Calculated properties

| Formula | Space group | Theory | Remark | Result |
|---|---|---|---|---|
| AlGa₂Te₄ | C2, #5 | GGA-PBEsol | doubtful: the cells may differ in a second way, such as a distortion that only some of them made, so their differences needn't come from the stated change | volume of the conventional unit cell 424.6 Å³; number of atoms in the cell 14; volume per atom 30.33 Å³ |
| Mo₂TiZrSi₄ | Pmm2, #25 | optB88-vdW | - | volume of the conventional unit cell (8 atoms) 129.1 Å³; volume per atom 16.14 Å³ |
| Sn₂Pb₂CaSr₃O₁₂ | P1, #1 | r²SCAN | - | volume of the conventional unit cell (20 atoms) 275.5 Å³ |
| Mo₅Ta | P3̄m1, #164 | OFR2 | - | volume of the conventional unit cell 94.71 Å³; number of atoms in the cell 6; volume per atom 15.78 Å³ |
| B3 AgBr | - | PET-MAD-S 1.6 (machine-learned potential) | - | volume of the conventional unit cell (Z = 4) 244.0 Å³ |
| ZnFe₁₄Ge | Cmmm, #65 | r²SCAN | - | volume of the conventional unit cell 382.4 Å³; number of atoms in the cell 32; volume per atom 11.95 Å³ |
| W₂In₃Se₇ | P6̄, #174 | r2SCAN+rVV10 | - | volume of the conventional unit cell 614.9 Å³; number of atoms in the cell 24 |
| GeBi₂SeTe₃ | Imm2, #44 | PET-OMAD-S (machine-learned potential) | - | volume of the conventional unit cell (14 atoms) 442.5 Å³ |
| InCu₂La | Fm3̄m, #225 | r²SCAN | - | volume of the conventional unit cell (Z = 4) 321.6 Å³ |
| Cs2PaU3O12 | R-3m | r²SCAN | - | volume of the conventional unit cell (hexagonal axes, 54 atoms) 1061 Å³; volume per atom 19.64 Å³ |
| WMo₃Se₁₂ | R3̄, #148 | GFN1-xTB (tight binding) | - | volume of the conventional unit cell (hexagonal axes, 48 atoms) 1010 Å³ |
| Bi₂Ni | Pbcm, #57 | GGA-PBEsol | - | volume of the conventional unit cell (12 atoms) 279.8 Å³ |